DFT results

Measurements on CuBr (F-43m) find a C44 of 14.7 GPa. Within PBE0, gamma-CuBr (space group F-43m) is found to have a c33 of 50.7 GPa, a c44 of 17.0 GPa and a c66 of 17.0 GPa.
a Co2MnSi(111)/Sb(0001) stack was studied in r2SCAN+rVV10, where its work of separation per unit area equals 2.39 J/m^2, its closest atomic contact across the interface equals 2.54 Å and its contact potential equals -0.72 eV.
Ir4Zn3Si (space group I4/mmm) was studied in DFT (PBEsol) (remark: without LO-TO splitting), where its top zone-centre optical mode equals 321 cm⁻¹.
Within DFT (r2SCAN), Hf2ZrZn (space group P4/mmm) is found to have an average partial charge on hafnium by Bader partitioning of 0.31 e, an average partial charge on zirconium by Bader partitioning of 0.55 e and an average partial charge on zinc by Bader partitioning of -1.17 e.
Within DFT (r2SCAN), Ag3Zn2F8 (space group C2/m) is found to have an electron density-of-states effective mass of 15 mₑ, an effective DOS N_c (T = 300 K) of 1.5e+21 cm^-3, a gap to the next-higher conduction band in the same spin channel of 1.73 eV, a ΔE from CBM to opposite-spin CBM of 1.75 eV, a valence-band hole effective mass of 4.0 mₑ and a density-of-states mass m_d* for holes of 5.5 mₑ.
Sc3Pt2 (space group P-3m1) was studied in DFT (r2SCAN), where its modulus of rigidity (G) equals 48.5 GPa, its modulus of elasticity in tension equals 128 GPa, its Poisson's ratio equals 0.32, its density ρ equals 8.59 g/cm^3, its inverse volume compressibility equals 117 GPa and its universal anisotropy equals 0.47.
Within HSE06 with spin–orbit coupling, AgTaS3 (space group Cmcm) is found to have an intrinsic thermopower at 300 K of 65 μV/K, an intrinsic thermopower at 600 K of 53 μV/K and an intrinsic thermopower at 900 K of 48 μV/K.
Within r2SCAN+rVV10, LaNbS3 (space group Pnma) is found to have a density ρ of 5.06 g/cm^3, a decomposition energy ΔE_d (compound minus competing phases) of 183 meV per atom and an E_coh per atom of 5.86 eV atom⁻¹.
KCuThSe3 (space group Cmcm) was studied in hybrid DFT (HSE06), where its calculated band gap E_g equals 2.49 eV.
Os5As4S6 (space group P21/c) was studied in DFT (r2SCAN), where its average volume per atom equals 16.4 Å³/atom.
Within DFT (r2SCAN), Hf2PtCu (space group P21/m) is found to have an unscreened Drude plasma energy of 3.06 eV, a minimum Drude plasma frequency over polarization directions of 2.63 eV, an energy of the lowest plasmon mode of 15.48 eV, a plasmonic quality factor −ε_1/ε_2 at 633 nm of 0.16, a solar absorptance of an opaque sample of 45 % and a visible transmittance T_vis at a film thickness of 10 nm of 28 %.
Within DFT (r2SCAN), Ba2Pd4ZnSb3 (space group P-4m2) is found to have an optical reflectivity R at 450 nm of 31 %, an optical reflectivity R at 550 nm of 46 %, an optical reflectivity R at 633 nm of 60 % and an optical reflectivity R at 650 nm of 59 %.
La2FeCrO6 (space group P21/c) was studied in r2SCAN+U, where its elastic stiffness C11 equals 317 GPa, its elastic stiffness C12 equals 130 GPa, its elastic stiffness C13 equals 138 GPa, its elastic stiffness C22 equals 264 GPa, its elastic stiffness C23 equals 107 GPa and its elastic stiffness C33 equals 297 GPa.
C4H11ClSi (space group Pna21) was studied in r2SCAN+rVV10, where its conduction-band effective mass equals 1.50 mₑ.
Within MS2, Ba3Tb2P4S16 (space group Pbcn) is found to have a ΔH_f of -1.31 eV atom⁻¹.
Ti2NiIr2AgAl2 (space group P-4m2) was studied in DFT (r2SCAN), where its bulk resistivity times mean free path along the axis where the product is largest equals 23.7 ×10⁻¹⁶ Ω m².
Within r2SCAN+rVV10 shifted to the HSE06 gap, C2H4AgN5O5 (space group Cc) is found to have an energy at which direct absorption first reaches 1 per micrometre of 4.68 eV, a calculated blueshift of the absorption onset from the bandgap of 0.09 eV, an energy at which direct absorption first reaches 10 per micrometre of 5.07 eV, an optical absorption coefficient for vertical transitions at a wavelength of 589 nm of 0.00 per μm and an ideal PCE at 0.5 μm absorber thickness (direct transitions only) of 0.0 %.
Within r2SCAN with spin–orbit coupling, n-type conduction in ordered InAs0.875P0.125 (space group F-43m) (remark: The undoped crystal's own electrons and holes change the coefficient by 10 μV/K or more up to 10¹⁸ per cm³ at 600 K and up to 10¹⁸ at 900 K, and the second set's often at heavier doping and lower temperature too. Those values hang on the gap, and on giving electrons and holes the same relaxation time. r2SCAN usually makes a gap too narrow. HSE06 gives these bands a gap of 0.47 eV) is found to have a thermoelectric power at 900 K and a carrier density of 1e+18 cm⁻³ of -106 μV/K and a thermoelectric power at 900 K and a carrier density of 1e+19 cm⁻³ of -95 μV/K.
Within DFT (r2SCAN), KYCu2O4 (space group P4/mmm) is found to have a hole effective mass in the ab plane of 0.33 mₑ.
3R-ZnIn2S4 was studied in r2SCAN+rVV10, where its ΔH_f equals -0.76 eV atom⁻¹.
the GaSe monolayer/Co(0001) interface was studied in r2SCAN+rVV10, where its work per unit area to rigidly separate the interface equals 0.803 J/m^2, its equilibrium interlayer distance d_eq equals 2.378 Å, its work function Φ of the contact equals 5.114 eV and its shift of the vacuum level caused by the 2D overlayer equals -1.068 eV.
A two-dimensional crystal of ZrS2IBr (space group P-1) (N = 2 layers) was studied in rev-vdW-DF2, where its cleaving energy equals 0.23 J/m^2.
Within DFT (r2SCAN), the 119Sn Mössbauer spectrum of Nb12VSn3 (space group Pmmm) is found to have a mean isomer shift δ with respect to CaSnO3 or SnO2 of 1.42 mm/s.
Zr3Co8Ga (space group P3m1) was studied in DFT (r2SCAN), where its magnetic moment per atom equals 0.00 Bohr magnetons per atom.
Within r2SCAN+U, ordered PuI0.5Cl1.5 (space group C2/m) is found to have an occupied Cl 3p band center relative to the valence band maximum of -5.86 eV.
Within r2SCAN+rVV10 with HSE06 band edges, a Ta(110)/Sr3V2O8(0001) stack (remark: this method failed a lab check: a barrier's change between two metals on one substrate) is found to have an electron injection barrier of 0.432 eV and a hole injection barrier of 4.80 eV.
AuBrF6 (space group P21) was studied in DFT (r2SCAN) (remark: signs depend on the cell's orientation), where its frequency-doubling coefficient d22 equals -3.02 pm/V, its frequency-doubling coefficient d16 equals -2.04 pm/V, its frequency-doubling coefficient d23 equals -1.72 pm/V and its frequency-doubling coefficient d14 equals 1.23 pm/V.
Antisite niobium on the lithium sublattice in ilmenite-type LiNbO3 (space group R-3) was studied in DD-RSH-CAM (remark: further charges may be stable), where its (+4/+3) thermodynamic transition level above the valence band edge equals 4.21 eV, its (+4/+3) thermodynamic transition level below the conduction band edge equals 2.64 eV, its (+3/+2) thermodynamic transition level above the valence band edge equals 4.97 eV, its (+3/+2) thermodynamic transition level below the conduction band edge equals 1.88 eV, its (+2/−2) thermodynamic transition level above the valence band edge equals 5.35 eV and its (+2/−2) thermodynamic transition level below the conduction band edge equals 1.49 eV.
Within DFT (r2SCAN), Ba2Au3Ge5 (space group Ibam) is found to have an ω_p of 3.54 eV, a root mean square (RMS) electron velocity on the Fermi surface of 5.91 ×10⁵ m/s, a ρ_0λ product of 25.7 ×10⁻¹⁶ Ω m², a plasma frequency along the direction where it is lowest of 2.60 eV, a largest intraband plasma frequency of 3.99 eV and a resistivity–mean free path product along the best axis of 19.8 ×10⁻¹⁶ Ω m².
Th(AsO4)F (space group C2/m) (temperature: 300 K) was studied in DFT (r2SCAN), where its median mean free path of heat carriers equals 20 nm and its median velocity of the phonons responsible for heat conduction equals 2.5 km s⁻¹.
MoPt5 (space group P4/mmm) was studied in DFT-LDA (remark: doubtful: it includes the strain energy of another functional's geometry), where its ΔH_f equals -0.18 eV atom⁻¹.
AuSbTeO6 (space group P-31c) was studied in DFT (r2SCAN), where its density ρ equals 7.19 g/cm^3.